Computed values

Sr6N2Te3 [I4/mmm], holes | r2SCAN+SOC (remark: The undoped crystal's own electrons and holes change the coefficient by 10 μV/K or more up to 10¹⁸ per cm³ at 900 K, and the second set's often at heavier doping and lower temperature too. Those values hang on the gap, and on giving electrons and holes the same relaxation time. r2SCAN usually makes a gap too narrow. HSE06 gives these bands a gap of 1.59 eV) | S (300 K, doping 1e+18 cm⁻³) 626 μV K⁻¹ | S (300 K, doping 1e+19 cm⁻³) 429 μV K⁻¹ | S (300 K, doping 1e+20 cm⁻³) 240 μV K⁻¹ | S (300 K, doping 1e+21 cm⁻³) 82 μV K⁻¹
Bi2ZnO4 [C2/m], electrons | HSE06+SOC | S (300 K, doping 1e+18 cm⁻³) -484 μV K⁻¹ | S (300 K, doping 1e+19 cm⁻³) -290 μV K⁻¹ | S (300 K, doping 1e+20 cm⁻³) -117 μV K⁻¹ | S (300 K, doping 1e+21 cm⁻³) -26 μV K⁻¹
LuIrSi [Pnma], CB electrons | HSE06+SOC | S (300 K, doping 1e+18 cm⁻³) -8 μV K⁻¹ | S (300 K, doping 1e+19 cm⁻³) -9 μV K⁻¹ | S (300 K, doping 1e+20 cm⁻³) -9 μV K⁻¹ | S (300 K, doping 1e+21 cm⁻³) -10 μV K⁻¹
B6P [R-3m], electrons | r2SCAN+SOC | S (300 K, doping 1e+18 cm⁻³) -490 μV K⁻¹ | S (300 K, doping 1e+19 cm⁻³) -294 μV K⁻¹ | S (300 K, doping 1e+20 cm⁻³) -121 μV K⁻¹ | S (300 K, doping 1e+21 cm⁻³) -33 μV K⁻¹
cristobalite-type PON [I212121], hole carriers | HSE06+SOC | S (300 K, doping 1e+18 cm⁻³) 588 μV K⁻¹ | S (300 K, doping 1e+19 cm⁻³) 390 μV K⁻¹ | S (300 K, doping 1e+20 cm⁻³) 201 μV K⁻¹ | S (300 K, doping 1e+21 cm⁻³) 65 μV K⁻¹
BaSi6N8 [Imm2], electrons | r2SCAN+SOC | S (300 K, doping 1e+18 cm⁻³) -578 μV K⁻¹ | S (300 K, doping 1e+19 cm⁻³) -380 μV K⁻¹ | S (300 K, doping 1e+20 cm⁻³) -191 μV K⁻¹ | S (300 K, doping 1e+21 cm⁻³) -49 μV K⁻¹
InGa3N4 [Cm], CB electrons | r2SCAN+SOC | S (300 K, doping 1e+18 cm⁻³) -246 μV K⁻¹ | S (300 K, doping 1e+19 cm⁻³) -90 μV K⁻¹ | S (300 K, doping 1e+20 cm⁻³) -24 μV K⁻¹
Hf2TeS6 [C2/m], hole carriers | r2SCAN+SOC (remark: The undoped crystal's own electrons and holes change the coefficient by 10 μV/K or more up to 10¹⁸ per cm³ at 900 K, and the second set's often at heavier doping and lower temperature too. Those values hang on the gap, and on giving electrons and holes the same relaxation time. r2SCAN usually makes a gap too narrow. HSE06 gives these bands a gap of 1.75 eV) | S (300 K, doping 1e+18 cm⁻³) 614 μV K⁻¹ | S (300 K, doping 1e+19 cm⁻³) 416 μV K⁻¹ | S (300 K, doping 1e+20 cm⁻³) 227 μV K⁻¹ | S (300 K, doping 1e+21 cm⁻³) 64 μV K⁻¹
YBi(PO4)2 [I-4m2], holes | r2SCAN+SOC | S (300 K, doping 1e+18 cm⁻³) 603 μV K⁻¹ | S (300 K, doping 1e+19 cm⁻³) 406 μV K⁻¹ | S (300 K, doping 1e+20 cm⁻³) 216 μV K⁻¹ | S (300 K, doping 1e+21 cm⁻³) 60 μV K⁻¹
La2Bi4O9 [C2], hole carriers | r2SCAN+SOC | S (300 K, doping 1e+18 cm⁻³) 644 μV K⁻¹ | S (300 K, doping 1e+19 cm⁻³) 446 μV K⁻¹ | S (300 K, doping 1e+20 cm⁻³) 248 μV K⁻¹ | S (300 K, doping 1e+21 cm⁻³) 65 μV K⁻¹
ScTaS4 [P2/m], hole carriers | HSE06+SOC | S (300 K, doping 1e+18 cm⁻³) 547 μV K⁻¹ | S (300 K, doping 1e+19 cm⁻³) 352 μV K⁻¹ | S (300 K, doping 1e+20 cm⁻³) 172 μV K⁻¹ | S (300 K, doping 1e+21 cm⁻³) 44 μV K⁻¹
rock salt ZnO, hole carriers | HSE06+SOC | S (300 K, doping 1e+18 cm⁻³) 795 μV K⁻¹ | S (300 K, doping 1e+19 cm⁻³) 597 μV K⁻¹ | S (300 K, doping 1e+20 cm⁻³) 400 μV K⁻¹ | S (300 K, doping 1e+21 cm⁻³) 208 μV K⁻¹
CuPt-type InGaP2, hole carriers | HSE06+SOC | S (300 K, doping 1e+18 cm⁻³) 452 μV K⁻¹ | S (300 K, doping 1e+19 cm⁻³) 268 μV K⁻¹ | S (300 K, doping 1e+20 cm⁻³) 122 μV K⁻¹ | S (300 K, doping 1e+21 cm⁻³) 43 μV K⁻¹
calcite-type GaBO3 [R-3c], CB electrons | HSE06+SOC | S (300 K, doping 1e+18 cm⁻³) -442 μV K⁻¹ | S (300 K, doping 1e+19 cm⁻³) -249 μV K⁻¹ | S (300 K, doping 1e+20 cm⁻³) -90 μV K⁻¹ | S (300 K, doping 1e+21 cm⁻³) -21 μV K⁻¹
HgSO4 [Pmn21], electrons | r2SCAN+SOC | S (300 K, doping 1e+18 cm⁻³) -372 μV K⁻¹ | S (300 K, doping 1e+19 cm⁻³) -184 μV K⁻¹ | S (300 K, doping 1e+20 cm⁻³) -55 μV K⁻¹
Zn2Ti3O8 [P4332], holes | r2SCAN+SOC | S (300 K, doping 1e+18 cm⁻³) 715 μV K⁻¹ | S (300 K, doping 1e+19 cm⁻³) 517 μV K⁻¹ | S (300 K, doping 1e+20 cm⁻³) 320 μV K⁻¹ | S (300 K, doping 1e+21 cm⁻³) 130 μV K⁻¹